Task: estimate the DFT (PBEsol) result for Mg2SbAsO6 (Cmcm).
Answer: unit cell volume (40 atoms) 520.0 Å³ and volume per atom 13.00 Å³

Task: estimate the HISS result for Ta4VN5 (P-6m2).
Answer: conventional cell volume (10 atoms) 101.5 Å³ and volume per atom 10.15 Å³

Q: What does MACE-MPA-0 (machine-learned potential) give for NaAg2YCl6 (R3)?
A: The unit cell volume (hexagonal axes) is 791.4 Å³, the number of atoms in the cell is 30 and the volume per atom is 26.38 Å³.

Task: estimate the r2SCAN+rVV10 result for ThCe2Ca3As6 (C2/m).
Answer: conventional cell volume 638.4 Å³, number of formula units Z 2 and volume per atom 26.60 Å³

Q: What does DFT (PBE) give for Sn2AgNi2 (P3m1)?
A: The unit cell volume (Z = 1) is 88.55 Å³.

Task: estimate the r2SCAN+U result for MoUIn2O8 (Cmmm).
Answer: cell volume V (Z = 2) 313.0 Å³

Task: estimate the DFT (r2SCAN) result for HgLi2GeO4 (I-42m).
Answer: unit cell volume (16 atoms) 188.0 Å³

Task: estimate the PET-OMat-S (machine-learned potential) result for Li2CuAs (P63/mmc).
Answer: cell volume 120.0 Å³ and number of formula units Z 2

Q: What does DFT (r2SCAN) give for Au4MnY (P4/mmm)?
A: The cell volume is 113.7 Å³ and the number of atoms in the cell is 6.

Task: estimate the DFT (r2SCAN) result for SnWO5 (C2).
Answer: unit cell volume (Z = 4) 334.0 Å³

Q: What does DFT (PBEsol) give for SnAu6Rb2Si (R3m)?
A: The conventional cell volume (hexagonal axes) is 750.6 Å³ and the number of atoms in the cell is 30.

Task: estimate the r2SCAN+rVV10 result for Zr2PSe2 (R-3m).
Answer: volume of the unit cell (hexagonal axes, Z = 3) 336.0 Å³